DFT-r2SCAN predicts that Nb1 Ni1 P1 Zr1 (P2₁/m) has a density of states at the Fermi level of 0.68 per eV per atom.
DFT-r2SCAN gives Be (P6₃/mmc) a density of states at the Fermi level of 0.056 per eV per atom.
DFT-r2SCAN predicts that Sc4Fe3Ga16 (P4/mmm) has a density of states at the Fermi level of 0.33 per eV per atom.
DFT-r2SCAN gives Ir1 Mg6 Rh1 (Pmm2) a density of states at the Fermi level of 0.39 per eV per atom.
DFT-r2SCAN predicts that Ru2 Si1 (Cm) has a density of states at the Fermi level of 0.65 per eV per atom.
DFT-r2SCAN gives Co1 Ni3 (I4/mmm) a density of states at the Fermi level of 0.93 per eV per atom.
r2SCAN+rVV10 gives Co2 Mn1 Se6 (C2/m) a density of states at the Fermi level of 0.38 per eV per atom.
DFT-r2SCAN predicts that Al3 Ga2 Zn2 (P1̄) has a density of states at the Fermi level of 0.34 per eV per atom.
r2SCAN+rVV10 gives Am1 Co1 Cs1 S3 (Cmcm) a density of states at the Fermi level of 0.39 per eV per atom.
DFT-r2SCAN gives As1 Fe1 O1 (P2₁/c) a density of states at the Fermi level of 0.21 per eV per atom.
DFT-r2SCAN gives Ni8 Pd1 (I4/mmm) a density of states at the Fermi level of 1.18 per eV per atom.
DFT-r2SCAN gives Hf2 Pt1 V1 (P4/mmm) a density of states at the Fermi level of 0.66 per eV per atom.
r2SCAN+rVV10 predicts that Ir1 Se1 Te2 Y4 (P2/m) has a density of states at the Fermi level of 0.52 per eV per atom.
DFT-r2SCAN predicts that Mn1 Pd1 Rh1 Se4 (Cm) has a density of states at the Fermi level of 0.31 per eV per atom.
DFT-r2SCAN gives LaScMg4 (Cm) a density of states at the Fermi level of 0.67 per eV per atom.
DFT-r2SCAN predicts that O6 Rh2 Ru1 (P4₂/mnm) has a density of states at the Fermi level of 0.35 per eV per atom.
DFT-r2SCAN predicts that Au4 Ba1 Sn1 (Cmcm) has a density of states at the Fermi level of 0.20 per eV per atom.
DFT-r2SCAN gives Sb3 Zr5 (Pnma) a density of states at the Fermi level of 0.58 per eV per atom.
DFT-r2SCAN predicts that Ni1 Sc6 Se2 (P6̄2m) has a density of states at the Fermi level of 1.02 per eV per atom.
r2SCAN+rVV10 predicts that In1 S2 Ta1 (P6₃/mmc) has a density of states at the Fermi level of 0.36 per eV per atom.
r2SCAN+rVV10 gives C1 Te4 Y5 (I4) a density of states at the Fermi level of 0.60 per eV per atom.
DFT-r2SCAN gives Hf4 Ni1 Rh1 (I422) a density of states at the Fermi level of 1.32 per eV per atom.
DFT-r2SCAN predicts that Ga3 Pd1 Y3 (C2/m) has a density of states at the Fermi level of 0.49 per eV per atom.
DFT-r2SCAN gives Ca1 La1 (Pmmn) a density of states at the Fermi level of 0.84 per eV per atom.
DFT-r2SCAN predicts that Ni2 Sc4 Zn5 (P2/m) has a density of states at the Fermi level of 0.57 per eV per atom.
DFT-r2SCAN gives C1 Lu2 Os2 Si2 (C2/m) a density of states at the Fermi level of 0.27 per eV per atom.
DFT-r2SCAN gives Fe1 Ir1 Sc1 Zr1 (F4̄3m) a density of states at the Fermi level of 0.36 per eV per atom.
DFT-r2SCAN predicts that Y2Zn2Si3 (Cmcm) has a density of states at the Fermi level of 0.15 per eV per atom.
DFT-r2SCAN predicts that Ir3 Sc2 Ti1 (P4/mmm) has a density of states at the Fermi level of 0.42 per eV per atom.
DFT-r2SCAN predicts that YbCdPb (P-62m) has a density of states at the Fermi level of 0.32 per eV per atom.
DFT-r2SCAN gives Pt2 Sr2 Zn1 (C2/c) a density of states at the Fermi level of 0.34 per eV per atom.
DFT-r2SCAN gives Mg2TiTaN4 (P2/m) a density of states at the Fermi level of 0.25 per eV per atom.